{"compound": "KGdS2", "space_group": "No. 166", "method": "PBEsol", "remark": "other calculations of this phase find no net moment", "net magnetic moment per f.u. [μB]": 7.0}
{"compound": "Sc4Al2O9", "space_group": "P21/c", "method": "PBEsol", "net magnetic moment per f.u. [μB]": 0.00}